DFT results

[r²SCAN] orthorhombic Ag2 Er1 S4 Tb1 (Cmm2, No. 35) (remark: 4f levels left out): formation energy relative to the convex hull = 2 meV atom⁻¹, crystal density = 6.42 g/cc
[r2SCAN+U] triclinic Mo2 O12 P3 Sr1 (P1̄, No. 2): density-of-states mass of conduction electrons = 15 m₀, N_c at 300 K = 1.5e+21 cm^-3, separation between the lowest conduction band and the next one of the same spin = 0.12 eV, hole effective mass = 21 m₀, hole DOS mass m_dh = 8.4 m₀, effective density of states in the valence band at 300 K = 6.1e+20 cm^-3